DFT results

## Na6OTe2 (#164)
HSE06 results
remark: doubtful: it includes the strain energy of another functional's geometry
formation enthalpy: -1.08 eV atom⁻¹

## Ag6In3Ga2 (#2)
r2SCAN results
formation enthalpy: 0.02 eV atom⁻¹